Simulation summary

Within r²SCAN+U, Ni$_{2}$O$_{7}$V$_{2}$ (C2/m) is found to have a magnetic moment per formula unit of 0.00 μB. Within PBEsol+SOC, FeNi$_{2}$V (P4/mmm) (remark: doubtful) is found to have a magnetic moment per formula unit of 0.87 μB. Ge$_{4}$HgO$_{12}$Si$_{3}$ (P6$_{3}$) was studied in hybrid DFT (HSE06), where its magnetic moment per formula unit equals 0.00 μB. Within r²SCAN+rVV10, Cl$_{8}$Cu$_{2}$NaRb$_{3}$ (C2/m) is found to have a magnetic moment per formula unit of 0.00 μB. Mo4RuAl6B4 (Immm) was studied in DFT (r2SCAN), where its magnetic moment per formula unit equals 0.00 μB. B$_{8}$Hf$_{5}$In$_{2}$ (P$\bar{6}$m2) was studied in DFT (PBEsol), where its magnetic moment per formula unit equals 0.00 μB. Within optB86b-vdW+U, AlH$_{6}$Nd (R$\bar{3}$m) (remark: other calculations of this phase find no net moment) is found to have a magnetic moment per formula unit of 3.00 μB. Within r²SCAN+rVV10, AlHSiSr (P3m1) is found to have a magnetic moment per formula unit of 0.00 μB. Bi$_{2}$CdSe$_{4}$ (Fd$\bar{3}$m) was studied in DFT (r2SCAN), where its magnetic moment per formula unit equals 0.00 μB. Within MGGAC, Mn$_{2}$N (Pnnm) (remark: another spin order may be lower) is found to have a magnetic moment per formula unit of 4.94 μB. Within r²SCANh, GaLiO$_{6}$Ti$_{2}$ (R3) is found to have a magnetic moment per formula unit of 0.00 μB. Ba3MnSbF5 (P4/nmm) was studied in DFT (PBEsol), where its magnetic moment per formula unit equals 0.00 μB. spinel Cr$_{2}$MnS$_{4}$ (Fd$\bar{3}$m) was studied in DFT (r2SCAN), where its magnetic moment per formula unit equals 6.00 μB. alpha-As$_{4}$S$_{4}$ was studied in r²SCAN+rVV10, where its magnetic moment per formula unit equals 0.00 μB. Within r²SCAN-L, TlAgSe2 (P-31m) is found to have a magnetic moment per formula unit of 0.00 μB. Within DFT-LDA, Cl$_{4}$I$_{2}$NiV (C2/m) is found to have a magnetic moment per formula unit of 0.00 μB. HfInNiTe$_{2}$ (Pmna) was studied in DFT (r2SCAN), where its magnetic moment per formula unit equals 0.00 μB. Within DFT (r2SCAN), ZrTaMn4 (R3m) is found to have a magnetic moment per formula unit of 4.6 μB. Be7B2C3 (R3m) was studied in r²SCANh, where its magnetic moment per formula unit equals 0.00 μB. Within DFT (r2SCAN), F$_{8}$Ga$_{3}$ (I4/mmm) is found to have a magnetic moment per formula unit of 0.00 μB. OS$_{4}$SnSr$_{3}$ (R3c) was studied in DFT (r2SCAN), where its magnetic moment per formula unit equals 0.00 μB. FeCoPtNi (P4mm) was studied in DFT-LDA (remark: doubtful; another spin order may be lower), where its magnetic moment per formula unit equals 5.27 μB. Fe2Mo3O12 (Ia-3d) was studied in r²SCAN+U, where its magnetic moment per formula unit equals 0.00 μB. Within DFT (r2SCAN), L12 TiCo3 (Pm-3m) (remark: doubtful) is found to have a magnetic moment per formula unit of 2.74 μB. Al$_{8}$Fe$_{4}$Zr (I4/mmm) was studied in DFT (r2SCAN), where its magnetic moment per formula unit equals 6.36 μB. Within optB86b-vdW, CoNi (Pm-3m) is found to have a magnetic moment per formula unit of 2.26 μB. LiN$_{5}$Sc$_{2}$Ti$_{2}$ (P4$_{1}$) was studied in hybrid DFT (HSE06), where its magnetic moment per formula unit equals 0.00 μB. Within DFT (r2SCAN), KFe2Te3 (P21/m) is found to have a magnetic moment per formula unit of 0.00 μB. Within DFT (r2SCAN), RbMnW2O8 (C2/c) (remark: another spin order may be lower) is found to have a magnetic moment per formula unit of 4.00 μB. Within DFT (r2SCAN), Mo$_{2}$Ru$_{2}$Ti$_{3}$ (R$\bar{3}$m) is found to have a magnetic moment per formula unit of 0.00 μB. AuGaSiO5 (Pmma) was studied in DFT (r2SCAN), where its magnetic moment per formula unit equals 0.00 μB. Fe$_{3}$Sn$_{4}$ (C2/m) was studied in DFT (r2SCAN), where its magnetic moment per formula unit equals 0.00 μB.